Crystal & Symmetry & Functional & Result \\
\hline
FePdNi$_{6}$ & P4/mmm & DFT-PBEsol & unit cell volume 88.39 Å³; number of atoms in the cell 8; volume per atom 11.05 Å³ \\
Cs$_{2}$Ca$_{3}$Ge$_{8}$ & C2/m & DFT (r2SCAN) & unit cell volume 774.5 Å³; number of formula units Z 2 \\
Sn2GeSe6 & R-3 & vdW-DF2 & unit cell volume (hexagonal axes) 771.2 Å³; number of atoms in the cell 27; volume per atom 28.56 Å³ \\
SnSi$_{9}$ & R3m & GFN1-xTB (tight binding) & unit cell volume (hexagonal axes) 684.6 Å³; number of formula units Z 3 \\
Cu$_{3}$Sn & P6$_{3}$/mmc & HISS & unit cell volume 114.3 Å³; number of atoms in the cell 8 \\
K$_{2}$La$_{2}$Sn$_{3}$O$_{10}$ & I4/mmm & DFT-PBE & unit cell volume (Z = 2) 514.3 Å³; volume per atom 15.13 Å³ \\
Au$_{3}$InSb$_{2}$ & Cmcm & SCAN & unit cell volume 542.5 Å³; number of atoms in the cell 24; volume per atom 22.60 Å³ \\
beta-MoB & Cmcm & DFT-PBEsol & unit cell volume 81.31 Å³; number of formula units Z 4 \\